DFT results

Calculations on AlY₆Te₅ in C2/m with r²SCAN+rVV10 yield a rigidity modulus of 35.0 GPa, a Young's modulus (Y) of 88.3 GPa, a Poisson's ratio σ of 0.26, a volumetric mass density of 5.73 g/cm³, a bulk modulus of 61.8 GPa and a universal anisotropy factor AU of 1.5. Calculations on ordered ZnSe₀.₂Te₀.₈ in I4̄ with r²SCAN yield a ΔEf of -0.61 eV/atom.